compound, space group, functional, result
BiGaZrO5, C2/c, r2SCAN, gallium 4p occupation number per atom 0.8; centroid of the occupied Ga 4p PDOS (E_VBM = 0) -3.47 eV; zirconium 4d occupation number per atom 1.7; centroid of the occupied Zr 4d PDOS (E_VBM = 0) -3.26 eV; oxygen 2p occupation number per atom 5.0; centroid of the occupied O 2p PDOS (E_VBM = 0) -2.30 eV
C10H9NO2Se, P-1, r2SCAN+rVV10, carbon 2p occupation number per atom 2.7; centroid of the occupied C 2p PDOS (E_VBM = 0) -5.18 eV; hydrogen 1s occupation number per atom 0.7; centroid of the occupied H 1s PDOS (E_VBM = 0) -5.61 eV; oxygen 2p occupation number per atom 4.6; centroid of the occupied O 2p PDOS (E_VBM = 0) -3.81 eV